At the r²SCAN+rVV10 with HSE06 band edges level, a vacancy on the As sublattice (V_As) in AsP₅ [Cm] (growth conditions most conducive to defect formation) shows a defect formation enthalpy with the Fermi energy at midgap of 1.42 eV.
According to r²SCAN with HSE06 band edges, Sc on Mg's site in LiMg4Os2H13 [P63/mmc] (site 4f at 1/3 2/3 0.55, in equilibrium with the phases into which the crystal would decompose) (remark: further charges may be stable) has a defect formation enthalpy with the Fermi energy at midgap of -0.35 eV.
According to r²SCAN with HSE06 band edges, Pd vacancy in Sr3ZnPdO6 [R-3c] (in the growth that favours it most) (remark: further charges may be stable) has a defect formation enthalpy with the Fermi energy at midgap of 3.98 eV.
At the r²SCAN with HSE06 band edges level, a vacancy on the O sublattice (V_O) in Sr₂SnO₄ [Cmce] (8f (0, 0.16, 0.05), growth conditions giving the lowest defect formation energy) (remark: further charges may be stable) shows a defect formation enthalpy with the Fermi energy at midgap of 0.30 eV.
According to r²SCAN with HSE06 band edges, V on Si's site in SiC [P3m1] (site 1b at 1/3 2/3 0.6, in the growth that favours it most) has a defect formation enthalpy with the Fermi energy at midgap of 2.55 eV.
According to r²SCAN+rVV10 with HSE06 band edges, a vacancy on the Nb sublattice (V_Nb) in GeNb₂Te₄ [P2₁/c] (Wyckoff position 4e (0.14, 0.71, 0.75), at the chemical potential limit most favorable to the defect) (remark: further charges may be stable) has a defect formation enthalpy with the Fermi energy at midgap of 1.06 eV.
At the r²SCAN+rVV10 with HSE06 band edges level, Mg on the Tm site (Mg_Tm) in CsTmZnSe₃ [Cmcm] (growth conditions most conducive to defect formation) (remark: further charges may be stable) shows a defect formation enthalpy with the Fermi energy at midgap of -0.38 eV.
At the r²SCAN+rVV10 with HSE06 band edges level, a Sb antisite on the In site (Sb_In) in ordered In₀.₂Al₀.₈Sb [Imm2] (growth conditions most conducive to defect formation) shows a defect formation enthalpy with the Fermi energy at midgap of 1.42 eV.
According to r²SCAN with HSE06 band edges, Al on Zn's site in Zn3(AsO4)2 [P21/c] (site 2a at 0 0 0, in the growth that favours it most) (remark: further charges may be stable) has a defect formation enthalpy with the Fermi energy at midgap of -0.08 eV.
At the r²SCAN with HSE06 band edges level, F on the Te site (F_Te) in Cu₂CdSiTeSe₃ [Cm] (growth conditions most conducive to defect formation) shows a defect formation enthalpy with the Fermi energy at midgap of 1.39 eV.
According to r²SCAN+rVV10 with HSE06 band edges, a vacancy on the O sublattice (V_O) in C₁₅H₁₀CdO₆ [P2/c] (Wyckoff position 2e at (0, 0.51, 0.25), chemical potentials fixed by the host's decomposition products) (remark: further charges may be stable) has a defect formation enthalpy with the Fermi energy at midgap of 1.25 eV.
According to r²SCAN with HSE06 band edges, Al on the Zn site (Al_Zn) in orthorhombic ZnSiN₂ (growth conditions most conducive to defect formation) has a defect formation enthalpy with the Fermi energy at midgap of -0.06 eV.
According to r²SCAN+rVV10 with HSE06 band edges, Sn on the In site (Sn_In) in Sc₃In₃ZrSe₈ [R3̄m] (growth conditions most conducive to defect formation) has a defect formation enthalpy with the Fermi energy at midgap of 1.30 eV.
According to r²SCAN with HSE06 band edges, P on S's site in IrSbS [Pbca] (in the growth that favours it most) has a defect formation enthalpy with the Fermi energy at midgap of 0.77 eV.
According to r²SCAN with HSE06 band edges, an In antisite on the Sc site (In_Sc) in Ag₂ScInO₄ [P3̄m1] (assuming phase equilibrium with the bulk decomposition products) has a defect formation enthalpy with the Fermi energy at midgap of 0.23 eV.
According to r²SCAN with HSE06 band edges, Mg on Cd's site in Mg2CdS3 [Fdd2] (in the growth that favours it most) has a defect formation enthalpy with the Fermi energy at midgap of 0.03 eV.
At the r²SCAN with HSE06 band edges level, a vacancy on the As sublattice (V_As) in SrZn₂As₂ [P3̄m1] (growth conditions most conducive to defect formation) (remark: further charges may be stable) shows a defect formation enthalpy with the Fermi energy at midgap of 2.03 eV.
At the r²SCAN with HSE06 band edges level, Y on the Ca site (Y_Ca) in Ca₂PdO₄ [Pbam] (assuming phase equilibrium with the bulk decomposition products) (remark: further charges may be stable) shows a defect formation enthalpy with the Fermi energy at midgap of 0.14 eV.
At the r²SCAN with HSE06 band edges level, Li on Mg's site in MgSnP2 [I-42d] (in the growth that favours it most) shows a defect formation enthalpy with the Fermi energy at midgap of 0.77 eV.
According to r²SCAN with HSE06 band edges, Cd on Sn's site in CdSnF6 [R-3] (in the growth that favours it most) (remark: further charges may be stable) has a defect formation enthalpy with the Fermi energy at midgap of 2.34 eV.
According to r²SCAN+rVV10 with HSE06 band edges, a vacancy on the Te sublattice (V_Te) in stannite Cu₂ZnSiTe₄ (growth conditions most conducive to defect formation) (remark: further charges may be stable) has a defect formation enthalpy with the Fermi energy at midgap of 2.51 eV.
At the r²SCAN with HSE06 band edges level, interstitial N (Nᵢ) in beta-TaON [P2₁/c] (growth conditions most conducive to defect formation) (remark: further charges may be stable) shows a defect formation enthalpy with the Fermi energy at midgap of 5.11 eV.
According to r²SCAN+rVV10 with HSE06 band edges, Co on the Zn site (Co_Zn) in ordered Cd₀.₂₅Zn₀.₇₅Te [P4̄3m] (growth conditions most conducive to defect formation) has a defect formation enthalpy with the Fermi energy at midgap of 0.43 eV.
According to r²SCAN with HSE06 band edges, Sn on the Ti site (Sn_Ti) in ordered PbZr₀.₅Ti₀.₅O₃ [R3m] (growth conditions most conducive to defect formation) has a defect formation enthalpy with the Fermi energy at midgap of 0.11 eV.